HSE06 hybrid DFT predicts that the hydrogen-chlorine pair (H$_{\mathrm{i}}$–Cl$_{\mathrm{O}}$) in monoclinic Ga$_2$O$_3$ has a (2+/0) defect level above the top of the valence band of 4.13 eV and a (2+/0) defect level below the bottom of the conduction band of 0.06 eV.

DFT (PBEsol) gives LaRh3Al2 (P6/mmm) a mean atomic volume of 17 A^3/atom.

r2SCAN+U predicts that GeVF$_4$ (Pmn2$_1$, #31) has a m$_e$* of 1.10 mₑ.

HSE06 hybrid DFT predicts that ZrRuI$_6$ (P31m, #157) has a calculated minimum direct band gap of 2.42 eV, a calculated band gap in the presence of spin-orbit coupling of 2.21 eV and a calculated min. direct gap (incl. SOC) of 2.36 eV.

r2SCAN meta-GGA predicts that Rb$_3$KCu$_2$F$_9$ (P-3m1, #164) has an energy above the convex hull of 29 meV atom⁻¹, a cohesive energy of 3.74 eV/atom and a density of 4.24 g/cm³.

r2SCAN+U gives CoFe5(PO4)6 (R3) a net spin moment of 0.0 μB per atom.

r2SCAN+rVV10 predicts that C$_{20}$H$_{26}$CoF$_8$N$_4$O$_{10}$ (P-1, #2) has a N 2p orbital occupancy per atom of 2.5, an occupied N 2p band centre relative to the VBM of -6.65 eV, a H 1s orbital occupancy per atom of 0.6, an occupied H 1s band centre relative to the VBM of -6.78 eV, a Co 3d orbital occupancy per atom of 7.2 and an occupied Co 3d band centre relative to the VBM of -1.74 eV.

r2SCAN meta-GGA predicts that Sc3MgFe (Pmma) has an electric field gradient V$_{zz}$ at Mg of 0.63 ×10²¹ V/m², a η$_Q$(Mg) of 0.48, an unsigned quadrupole coupling constant (QCC) of Mg of 3.02 MHz, a highest nuclear quadrupole resonance frequency of magnesium of 0.871 MHz, an electric field gradient V$_{zz}$ at Fe of 4.41 ×10²¹ V/m² and a η$_Q$(Fe) of 0.45.